Calculated properties

r2SCAN meta-GGA predicts that Li2ZnW2O8 in P-1 has a S_vib at 50 K of 16 J/(mol K), a S_vib at 100 K of 57 J/(mol K), a S_vib at 200 K of 153 J/(mol K), a S_vib at 298 K of 239 J/(mol K), a S_vib at 600 K of 429 J/(mol K) and a S_vib at 1000 K of 585 J/(mol K). r²SCAN+U+rVV10 predicts that humboldtine (FeC2O4·2H2O) has a S_vib at 50 K of 14 J/(mol K), a S_vib at 100 K of 47 J/(mol K), a S_vib at 200 K of 117 J/(mol K), a S_vib at 298 K of 177 J/(mol K), a S_vib at 600 K of 318 J/(mol K) and a S_vib at 1000 K of 447 J/(mol K). r²SCAN+rVV10 gives rhombohedral Rb3Au3Sb2 in #166 a S_vib at 50 K of 123.2 J/(mol K), a S_vib at 100 K of 232.0 J/(mol K), a S_vib at 200 K of 360.8 J/(mol K), a S_vib at 298 K of 438.4 J/(mol K), a S_vib at 600 K of 576.8 J/(mol K) and a S_vib at 1000 K of 678.4 J/(mol K). r²SCAN+rVV10 gives tetragonal ordered Cs2Te0.5Se0.5 in #123 a S_vib at 50 K of 50.7 J/(mol K), a S_vib at 100 K of 95.7 J/(mol K), a S_vib at 200 K of 145.8 J/(mol K), a S_vib at 298 K of 175.2 J/(mol K), a S_vib at 600 K of 227.4 J/(mol K) and a S_vib at 1000 K of 265.5 J/(mol K). r²SCAN+rVV10 predicts that rhombohedral SnSb2Te4 in #166 has a S_vib at 50 K of 72.1 J/(mol K), a S_vib at 100 K of 164.5 J/(mol K), a S_vib at 200 K of 277.2 J/(mol K), a S_vib at 298 K of 345.1 J/(mol K), a S_vib at 600 K of 466.2 J/(mol K) and a S_vib at 1000 K of 555.1 J/(mol K). When SnSb2Te4 (R-3m) is measured, the standard entropy is 361.6 J/(mol K) (298 K, EMF measurements). r²SCAN+U gives MgZnV4O10 in Amm2 a S_vib at 50 K of 18 J/(mol K), a S_vib at 100 K of 69 J/(mol K), a S_vib at 200 K of 186 J/(mol K), a S_vib at 298 K of 290 J/(mol K), a S_vib at 600 K of 520 J/(mol K) and a S_vib at 1000 K of 712 J/(mol K). r2SCAN meta-GGA gives orthorhombic AgCuSbO4 in #74 a S_vib at 50 K of 18.2 J/(mol K), a S_vib at 100 K of 49.0 J/(mol K), a S_vib at 200 K of 108.5 J/(mol K), a S_vib at 298 K of 158.2 J/(mol K), a S_vib at 600 K of 264.6 J/(mol K) and a S_vib at 1000 K of 350.7 J/(mol K). r²SCAN+U gives MgMn2V2O8 in Amm2 a S_vib at 50 K of 16 J/(mol K), a S_vib at 100 K of 62 J/(mol K), a S_vib at 200 K of 168 J/(mol K), a S_vib at 298 K of 255 J/(mol K), a S_vib at 600 K of 446 J/(mol K) and a S_vib at 1000 K of 602 J/(mol K).